First-principles data

Calculations on Ba2Nb2O5 (space group P4/nmm) with DFT-r2SCAN yield a cell volume of 551.2 Å³ and a number of atoms in the cell of 36. Calculations on CrNbS4 (space group P-6m2) with rVV10 (remark: doubtful) yield a cell volume of 110.4 Å³ and a number of formula units Z of 1. With MEAM (force field), we obtain for CSi3 (space group P3m1) a cell volume of 60.41 Å³ and a number of atoms in the cell of 4. With DFT-r2SCAN, we obtain for Cs4Ta7Se14 (space group Pm) a cell volume of 682.5 Å³ and a number of atoms in the cell of 25. With optB88-vdW, we obtain for Na6SiTe (space group P-6m2) (remark: doubtful: the cell isn't fully relaxed) a cell volume (Z = 1) of 229.0 Å³ and a volume per atom of 28.63 Å³. With DFT-PBE, we obtain for LiNbO2 (space group P3m1) a cell volume (Z = 4) of 163.4 Å³. With DFT-r2SCAN, we obtain for Ge2BiSbS5 (space group Cm) a cell volume of 452.1 Å³ and a number of formula units Z of 2. With MACE-MPA-0 (machine-learned potential), we obtain for ordered AgAlS1.5Te0.5 (space group C2) a cell volume of 384.0 Å³ and a number of atoms in the cell of 16. Calculations on Zr4C3O (space group R-3m) with DFT-r2SCAN yield a cell volume (hexagonal axes) of 310.0 Å³, a number of formula units Z of 3 and a volume per atom of 12.92 Å³. Calculations on CdI2-type silicon disulfide with r2SCAN+D3(BJ) yield a cell volume of 54.14 Å³ and a number of atoms in the cell of 3. With DFT-HSE06, we obtain for CaZnSi (space group P-6m2) a cell volume (Z = 1) of 65.52 Å³. With PBE+U, we obtain for ErGd4Re2C7 (space group Cmmm) a cell volume of 408.0 Å³ and a number of atoms in the cell of 28. With PET-OMat-S (machine-learned potential), we obtain for Al6As5Sb (space group Cm) a cell volume of 589.7 Å³ and a number of atoms in the cell of 24. With r2SCAN+D4, we obtain for Sr6Ca2N4Se (space group R3m) a cell volume (hexagonal axes) of 1035 Å³ and a number of atoms in the cell of 39. With DFT-HSE06, we obtain for cubic barium tin oxide a cell volume (Z = 1) of 70.00 Å³. Calculations on V-phase Sc2AlSi2 with DFT-r2SCAN yield a cell volume (10 atoms) of 173.1 Å³.